Simulation summary

CrRuO4 in P21/c, #14 by r²SCAN → magnetic moment 0.00 μB/formula unit
AsNTeO7 in P3 by r²SCAN+D4 → magnetic moment 0.00 μB/formula unit
CdBi2 in I4122, #98 by r²SCAN → magnetic moment 0.00 μB/formula unit
CuGeF6 in P-1 by HISS (remark: other calculations of this phase find no net moment) → magnetic moment 1.00 μB/formula unit
CsTi4Ge4Te4 in Cmmm, #65 by r²SCAN → magnetic moment 0.00 μB/formula unit
Sc2BeSi2 in P4/mbm by r²SCAN → magnetic moment 0.00 μB/formula unit
Ta3CuGe2C in Fd-3m, #227 by r²SCAN → magnetic moment 0.00 μB/formula unit
Ti6In2H in P-3m1, #164 by r²SCAN → magnetic moment 0.00 μB/formula unit